| formula | symmetry | theory | result |
|---|---|---|---|
| Li2 Pd1 Sb1 | F-43m | r2SCAN+rVV10 | conventional cell volume (16 atoms) 252.2 Å³; volume per atom 15.76 Å³ |
| NaAlSi3O8 | C2 | r2SCAN | conventional cell volume 371.3 Å³; number of atoms in the cell 26 |
| Ag3 Sr8 Te10 | P-3m1 | r2SCAN | conventional cell volume (42 atoms) 1476 Å³ |
| Al2 As2 Ga2 N1 P1 | C2 | AM05 | conventional cell volume (16 atoms) 300.5 Å³; volume per atom 18.78 Å³ |